Simulation summary

crystal; space group; case; theory; result
MgRuCuGa; Pmmm; -; r²SCAN; "C44 48.5 GPa; C55 92.8 GPa; C66 118 GPa"
tetragonal ZnHg2Cd2S5; I-4m2; -1.5% (001) biaxial strain; PET-OMat-S (machine-learned potential); frequency of the lowest Γ-point optical mode (negative values denote imaginary frequencies) 26.85 cm⁻¹
tetragonal SnLi2SiS4; I-42m; -; r²SCAN; "calculated density 3.01 g cm⁻³; decomposition energy ΔEd (compound minus competing phases) 31 meV atom⁻¹; E_coh per atom 3.86 eV atom⁻¹"
rhombohedral MoMnF6; R-3; -; r²SCAN+U shifted to the HSE06 gap; "long-wavelength refractive index 1.60; high-frequency dielectric constant 2.58; refractive index at 589 nm 1.64; long-wavelength refractive-index anisotropy 0.023; birefringence Δn at 589 nm 0.033; optical absorption edge at 1 μm⁻¹ (direct transitions only) 2.39 eV"